orthorhombic SrGa$_2$Te$_4$ [Cccm, No. 66] | r2SCAN+rVV10 | vibrational free energy at 50 K: 20 meV/atom | vibrational free energy at 100 K: 13 meV/atom | vibrational free energy at 200 K: -15 meV/atom | vibrational free energy at 298 K: -55 meV/atom | vibrational free energy at 600 K: -221 meV/atom | vibrational free energy at 1000 K: -501 meV/atom
cubic Ba$_2$MnHfO$_6$ [Fm$\bar{3}$m, No. 225] | r2SCAN+U | vibrational free energy at 50 K: 58 meV/atom | vibrational free energy at 100 K: 56 meV/atom | vibrational free energy at 200 K: 46 meV/atom | vibrational free energy at 298 K: 28 meV/atom | vibrational free energy at 600 K: -66 meV/atom | vibrational free energy at 1000 K: -247 meV/atom